Simulation summary

Cl8 Fe2 K1 Mg1 (space group C2/m, no. 12), 57Fe Mössbauer spectroscopy
functional: r2SCAN+rVV10
isomer shift (IS) at the Fe site relative to α-Fe: 0.56 mm/s
Fe quadrupole splitting: -1.12 mm/s
electric field gradient (EFG) Vzz at iron nuclei: -6.71 ×10²¹ V/m²
EFG asymmetry parameter η at the Fe site: 0.10
spin magnetization integrated over the Fe atomic sphere: 3.63 μ_B